DFT results

Crystal, Method, Remark, Result
In4Sn3O12(01-1)/ScN(100) stack, r2SCAN+rVV10 with HSE06 band edges, -, valence offset (film less substrate) -2.75 eV; conduction offset (film less substrate) -0.89 eV
PdF4(110)/TlInSe2(110) stack, r2SCAN+rVV10 with HSE06 band edges, -, valence offset (film less substrate) -2.18 eV
cubic CsPbBr3(100)/Cu2HgSiTe4(001) stack, r2SCAN+rVV10 with HSE06 band edges, -, valence offset (film less substrate) -0.238 eV; conduction offset (film less substrate) 0.0910 eV
rhombohedral InSe(0001)/AlInP2(100) [zincblende (110)] stack, r2SCAN+rVV10 with HSE06 band edges, -, valence offset (film less substrate) 0.0504 eV; conduction offset (film less substrate) -1.01 eV
KAs(001)/tetragonal BaTiO3(100) stack, r2SCAN+rVV10 with HSE06 band edges, -, valence offset (film less substrate) 3.12 eV; conduction offset (film less substrate) 1.18 eV
HoNiSb(100)/Rb2HgO2(001) stack, r2SCAN+rVV10 with HSE06 band edges, 4f levels left out, valence offset (film less substrate) 1.76 eV; conduction offset (film less substrate) -1.22 eV
Th3N4(0001)/Rb2Se3(110) stack, r2SCAN+rVV10 with HSE06 band edges, -, valence offset (film less substrate) 0.300 eV; conduction offset (film less substrate) 0.991 eV
Ag2BaSnSe4(010)/Ag5SbS4(110) stack, r2SCAN+rVV10 with HSE06 band edges, -, valence offset (film less substrate) 0.94 eV; conduction offset (film less substrate) 0.33 eV
Fm-3m YN(100) on P63mc CdS(11-20), r2SCAN+rVV10 with HSE06 band edges, -, valence offset (film less substrate) 0.59 eV; conduction offset (film less substrate) -0.53 eV
Ba3As2O8(0001)/BaPdS2(110) stack, r2SCAN+rVV10 with HSE06 band edges, -, valence offset (film less substrate) -2.90 eV; conduction offset (film less substrate) 2.17 eV
WS2(0001)/TiO2(101) [P42/mnm] stack, r2SCAN+rVV10 with HSE06 band edges, -, valence offset (film less substrate) 1.98 eV; conduction offset (film less substrate) 0.109 eV
RhF3(01-12)/WS2(0001) stack, r2SCAN+rVV10 with HSE06 band edges, -, valence offset (film less substrate) -1.90 eV; conduction offset (film less substrate) -0.20 eV